Calculated properties

At the r2SCAN+rVV10 level, P-6m2 WC(10-10) on I4mm BaSrTi2O6(110) [perovskite (100)] shows a shortest distance across of 2.10 Å and an interface dipole of 0.18 eV. According to r2SCAN+rVV10, SrPd₂ (111) on top of WSe₂ (0001) has a shortest distance across of 2.70 Å and an interface dipole of -1.22 eV. At the r2SCAN+rVV10 level, LaVO₄ (010) on top of Si (111) shows a shortest distance across of 1.72 Å. At the r2SCAN+rVV10 level, CoSi₂ (111) on top of InGaO₃ (0001) shows a shortest distance across of 1.68 Å and an interface dipole of 0.896 eV. According to r2SCAN+rVV10, hexagonal C (0001) on top of CaMg₂N₂ (101̄1) has a shortest distance across of 2.82 Å and an interface dipole of 0.90 eV. At the r2SCAN+rVV10 level, TiSi₂ (021) (Cmcm) on top of SrCaGe (100) shows a shortest distance across of 2.33 Å and an interface dipole of 2.61 eV. At the r2SCAN+rVV10 level, CaPtO₃ (110) on top of InTaO₄ (110) shows a shortest distance across of 1.98 Å. At the r2SCAN+rVV10 level, Pm-3m LuPd(111) on Pnnm CaCl2(010) shows a shortest distance across of 2.60 Å and an interface dipole of -0.555 eV. According to r2SCAN+rVV10, NiSb (101̄0) on top of AlF₃ (011̄2) has a shortest distance across of 2.92 Å and an interface dipole of -1.36 eV. At the r2SCAN+rVV10 level, Fm-3m Pt(100) on C2/m Ga4GeO8(20-1) shows a shortest distance across of 2.16 Å and an interface dipole of 0.103 eV. According to r2SCAN+rVV10, CuAl (112̄) on top of YNiSb (110) has a shortest distance across of 2.39 Å and an interface dipole of 0.89 eV. At the r2SCAN+rVV10 level, Ag (111) on top of CuAlS₂ (110) shows a shortest distance across of 2.59 Å and an interface dipole of -0.47 eV. At the r2SCAN+rVV10 level, Fe₄N (110) on top of ZnSiAs₂ (110) shows a shortest distance across of 2.39 Å and an interface dipole of -0.542 eV. At the r2SCAN+rVV10 level, SrPd₂ (110) on top of ScPtSb (110) shows a shortest distance across of 2.53 Å and an interface dipole of -0.31 eV. According to r2SCAN+rVV10, Nb₃Ge (110) on top of CaTiO₃ (100) has a shortest distance across of 2.02 Å and an interface dipole of -0.297 eV. According to r2SCAN+rVV10, cubic C (111) on top of SrCaSn (001) has a shortest distance across of 2.25 Å. According to r2SCAN+rVV10, SrHg (110) on top of ZrGeTe₄ (010) has a shortest distance across of 3.19 Å and an interface dipole of -1.22 eV. At the r2SCAN+rVV10 level, Bi₄Se₃ (0001) on top of SnO₂ (101), fit 2 shows a shortest distance across of 2.63 Å and an interface dipole of -1.51 eV. According to r2SCAN+rVV10, Ti₃Al (101̄0) on top of cubic GaN (100) has a shortest distance across of 1.96 Å and an interface dipole of -3.16 eV. At the r2SCAN+rVV10 level, Pd₄Se (001) on top of MgSb₂O₆ (001) shows a shortest distance across of 2.05 Å and an interface dipole of -1.43 eV. At the r2SCAN+rVV10 level, P6222 NbSi2(10-10) on Pna21 MgSiN2(100) shows a shortest distance across of 1.85 Å and an interface dipole of 0.629 eV. According to r2SCAN+rVV10, W₅Si₃ (100) on top of PbSe (100) has a shortest distance across of 2.51 Å. At the r2SCAN+rVV10 level, Fd-3m LaNi2(111) on P63/mmc Be(0001) shows a shortest distance across of 2.20 Å. According to r2SCAN+rVV10, ZrSi₂ (021) on top of Bi₂O₂Se (101) has a shortest distance across of 1.66 Å.